Computed values

V-Pt-Ga compound VPtGa in I4mm, (110) surface, 9.8 Å film by r²SCAN+SOC => surface energy σ 1.85 J m⁻²
lanthanum zinc oxide La$_5$Zn$_2$O$_2$ in Ima2, (510) surface by r²SCAN+rVV10 => surface energy σ 0.95 J m⁻²
PtCu3 in I4/mmm, (100) surface, 9.3 Å film by r²SCAN+D3(BJ)+SOC (remark: doubtful: it includes the strain energy of another functional's geometry) => surface energy σ 2.44 J m⁻²
NbAu in Cmme, (001) surface by DFT-r2SCAN => surface energy σ 1.08 J m⁻²
Ti4CrMnInSb in Pmm2, (100) surface by DFT-r2SCAN => surface energy σ 1.36 J m⁻²
lithium uranium nitride Li$_2$UN$_2$ in P-3m1, (11-20) surface, 3.4 Å film by DFT-HSE06 (remark: doubtful: it includes the strain energy of another functional's geometry) => surface energy σ 0.96 J m⁻²
potassium zirconium sulfide KZrS$_2$ in R-3m, (10-14) surface by DFT-r2SCAN => surface energy σ 0.35 J m⁻²
barium calcium silicide BaCaSi in Pnma, (010) surface, 12.5 Å film by rMS-RPBEl (remark: doubtful: it includes the strain energy of another functional's geometry) => surface energy σ 0.62 J m⁻²
tetragonal BaWO$_4$(001) slab, 12.5 Å film by rSCAN (remark: doubtful: it includes the strain energy of another functional's geometry) => surface energy σ 0.44 J m⁻²
technetium carbide Tc$_4$C in R-3m, (10-11) surface by DFT-r2SCAN => surface energy σ 2.54 J m⁻²
lithium bismuth selenide LiBiSe$_2$ in P4$_1$2$_1$2, (101) surface by DFT-r2SCAN => surface energy σ 0.25 J m⁻²
L12 YPd$_3$(100) slab in Pm-3m by DFT-r2SCAN => surface energy σ 1.68 J m⁻²
C$_{20}$H$_4$B$_2$F$_{10}$(01-2) slab in P-1 by r²SCAN+rVV10 => surface energy σ 0.14 J m⁻²
Ge3 O12 W2(11-20) slab in R-3c by DFT-r2SCAN (remark: perhaps lowered by a distortion) => surface energy σ 0.63 J m⁻²
Au-Al compound AuAl in I4/mcm, (100) surface, 13.1 Å film by DFT-PBEsol => surface energy σ 0.69 J m⁻²
nickel beryllium silicide Ni$_2$Be$_3$Si in R-3m, (11-20) surface, no spin by DFT-r2SCAN => surface energy σ 2.03 J m⁻²
calcium hafnium oxide Ca$_2$HfO$_4$ in Pbam, (100) surface, 5.7 Å film by DFT-HSE06 => surface energy σ 1.53 J m⁻²
Ge1 Te5 Zn4(100) slab in Imm2 by r²SCAN+rVV10 => surface energy σ 0.35 J m⁻²
C1 Mg1 N2(310) slab in I-42d by r²SCAN+rVV10 => surface energy σ 0.77 J m⁻²
CaGeO$_3$ perovskite(100) slab in Pnma, 10.6 Å film by r²SCAN+rVV10 => surface energy σ 1.57 J m⁻²
molybdenum cobalt boride Mo$_2$CoB$_2$ in Immm, (100) surface, 9.4 Å film by DFT-PBEsol => surface energy σ 4.23 J m⁻²
(C$_2$H$_6$)(CH$_4$)(HCl)$_2$(PCl$_2$F) in P1, (011) surface by r²SCAN+rVV10 => surface energy σ 0.07 J m⁻²
hafnium vanadium oxide HfVO$_4$ in P2/c, (010) surface, 15.3 Å film by DFT-PBEsol => surface energy σ 0.86 J m⁻²
Hg1 Lu2 S2 Se2(001) slab in C2/m by r²SCAN+rVV10 => surface energy σ 0.12 J m⁻²
chromium arsenide Cr$_2$As in P4/nmm, (100) surface, 5.2 Å film by DFT-PBEsol (remark: doubtful) => surface energy σ 2.07 J m⁻²
Nb6PbTe in P4/nmm, (001) surface by r²SCAN+rVV10 => surface energy σ 0.26 J m⁻²
BaCdS2 in R-3m, (10-14) surface by r²SCAN+rVV10 => surface energy σ 0.42 J m⁻²
cesium thallium tin sulfide CsTl$_3$Sn$_4$S$_6$ in R3, (3-1-21) surface by r²SCAN+rVV10 => surface energy σ 0.26 J m⁻²
calcium indium oxide CaIn$_2$O$_4$ in Fd-3m, (100) surface by DFT-r2SCAN (remark: may be polar) => surface energy σ 1.61 J m⁻²
HgSnBi2 in R-3m, (11-20) surface, 8.8 Å film by r²SCAN+rVV10 (remark: doubtful: it includes the strain energy of another functional's geometry) => surface energy σ 0.52 J m⁻²
Ca2 K2 O7 Si2(10-11) slab in P-31m by DFT-r2SCAN => surface energy σ 0.96 J m⁻²
LaBiO4 in C2/c, (11-1) surface by DFT-r2SCAN (remark: may be polar) => surface energy σ 0.97 J m⁻²